| Formula | Symmetry | Functional | DD-r²SCANH direct–fundamental gap difference E_g,dir − E_g [eV] |
|---|---|---|---|
| Bi4O7 | P-1 | DD-r2SCANH with spin-orbit coupling | 0.09 |
| Cd4ZnS5 | I-4 | DD-r2SCANH with spin-orbit coupling | 0.00 |
| Ba2MgMoO6 | Fm-3m | DD-r2SCANH with spin-orbit coupling | 0.06 |
| Zn5(CN2)4(OH)F | Imm2 | DD-r2SCANH with spin-orbit coupling | 0.00 |